Simulation summary

Q: What does DFT-r2SCAN give for Al$_4$GeO$_8$ (space group No. 12) (at T = 300 K)?
A: The lattice thermal conductivity within one 100 nm grain (a) is 9.0 W/(m K), the lattice thermal conductivity within one 100 nm grain (b) is 27 W/(m K) and the lattice thermal conductivity within one 100 nm grain (c) is 10 W/(m K).

Q: What does DFT-r2SCAN give for samarium oxyfluoride (SmOF) (space group No. 62) (at T = 300 K)?
A: The lattice thermal conductivity within one 100 nm grain (a) is 1.7 W/(m K), the lattice thermal conductivity within one 100 nm grain (b) is 2.2 W/(m K) and the lattice thermal conductivity within one 100 nm grain (c) is 1.9 W/(m K).

Q: What does DFT-r2SCAN give for Au$_2$Sr$_5$O$_8$ (space group No. 139) (at T = 600 K)?
A: The lattice thermal conductivity within one 100 nm grain (a) is 2.0 W/(m K), the lattice thermal conductivity within one 100 nm grain (b) is 2.0 W/(m K) and the lattice thermal conductivity within one 100 nm grain (c) is 2.2 W/(m K).